Calculated properties

Q: What does r2SCAN give for Ti2ZnN (P63/mmc)?
A: The 1D u_rms(Ti) at 298 K is 0.059 Å, the 1D u_rms(Zn) at 298 K is 0.106 Å and the 1D u_rms(N) at 298 K is 0.063 Å.

Task: estimate the r2SCAN+rVV10 result for NiAs-type LaI.
Answer: 1D u_rms(La) at 298 K 0.089 Å and 1D u_rms(I) at 298 K 0.092 Å

Q: What does r2SCAN give for InAlO3 (P63/mmc)?
A: The 1D u_rms(In) at 298 K is 0.063 Å, the 1D u_rms(Al) at 298 K is 0.058 Å and the 1D u_rms(O) at 298 K is 0.067 Å.

Q: What does r2SCAN give for CrBe2 (P63/mmc)?
A: The 1D u_rms(Cr) at 298 K is 0.056 Å and the 1D u_rms(Be) at 298 K is 0.070 Å.